compound & space group & case & method & remark & result \\
\hline
V5Mn6Al & Immm & - & r2SCAN & - & saturation magnetic polarisation J_s 0.30 T; P(E_F) 58 % \\
Sr2NdTaO6 & P21/c & - & HSE06 & 4f levels left out & calculated min. direct gap 5.44 eV; calculated E_g (with SOC) 5.23 eV \\
monoclinic As2O8Pb3 & P2_1/c, #14 & - & r2SCAN & without LO-TO splitting & top zone-centre optical mode 842 cm⁻¹ \\
CaSeO3 & P21/c & +1.5% biaxial strain in the (010) plane & HSE06 & - & calculated smallest valence-to-conduction band gap at the same k-point 6.015 eV \\
Hf4GeSb7 & Pm & - & r2SCAN & - & second-order elastic constant C46 -3.3 GPa \\
rhombohedral GeP2Se6 & R3, #146 & p-type conduction & r2SCAN with spin–orbit coupling & The undoped crystal's own electrons and holes change the coefficient by 10 μV/K or more up to 10¹⁸ per cm³ at 600 K and up to 10²⁰ at 900 K, and the second set's often at heavier doping and lower temperature too. Those values, of which some even have their sign reversed, hang on the gap, and on giving electrons and holes the same relaxation time. r2SCAN usually makes a gap too narrow. HSE06 gives these bands a gap of 1.01 eV & maximum S²σ/τ at room temperature 25 ×10¹⁰ W/(m K² s); maximum S²σ/τ at 600 K 43 ×10¹⁰ W/(m K² s); maximum S²σ/τ at 900 K 49 ×10¹⁰ W/(m K² s) \\
InGa3As4 & P-43m & Ga and In on each other's sites, charge: 0 & r2SCAN+rVV10 & - & defect formation energy E_form of a closely spaced antisite pair -0.12 eV \\
tetragonal Al8Fe4Np & I4/mmm, #139 & - & r2SCAN & - & color coordinate L* 78; CIELAB a* 1; b* 3; CIELAB chroma 3 \\
alpha-Al2O3 & R-3c, #167 & Si atom occupying an O lattice site & r2SCAN with HSE06 band edges & further charges may be stable & (0/−) thermodynamic transition level above the valence band edge 5.63 eV; (0/−) thermodynamic transition level below the conduction band edge 2.47 eV; (−/2−) thermodynamic transition level above the valence band edge 6.79 eV; (−/2−) thermodynamic transition level below the conduction band edge 1.30 eV \\
monoclinic C3W2Y2 & C2/m, #12 & - & r2SCAN & - & (ρλ)_max (worst transport axis) 44.2 ×10⁻¹⁶ Ω m² \\
tetragonal Eu2Ge2OSc2 & I4/mmm, #139 & - & r2SCAN & - & nearest-neighbour Sc–O distance 2.18 Å; nearest-neighbour Eu–O distance 2.72 Å; nearest-neighbour Sc–Ge distance 2.92 Å \\
Sc2CoNiGa4 & Amm2 & - & r2SCAN & - & gallium 4s occupation number per atom 1.1; centroid of the occupied Ga 4s PDOS (E_F = 0) -6.79 eV; gallium 4p occupation number per atom 2.4; centroid of the occupied Ga 4p PDOS (E_F = 0) -3.21 eV \\
monoclinic Hf3Mn8V & Cm, #8 & - & r2SCAN & - & net spin moment 0.4 Bohr magnetons per atom \\
orthorhombic PdPt5Y2 & Pbam, #55 & - & r2SCAN & - & yttrium 4d occupation number per atom 2.1; centroid of the occupied Y 4d PDOS (E_F = 0) -3.25 eV; palladium 4d occupation number per atom 9.3; centroid of the occupied Pd 4d PDOS (E_F = 0) -2.73 eV; platinum 5d occupation number per atom 9.0; centroid of the occupied Pt 5d PDOS (E_F = 0) -2.95 eV \\
Cmcm ZrSi2(010) on P4/nmm WO3(001) & - & - & r2SCAN+rVV10 & - & minimum interfacial distance 2.11 Å \\
triclinic BInS3 & P-1, #2 & - & r2SCAN+rVV10 & - & V/N 20 Å³ per atom \\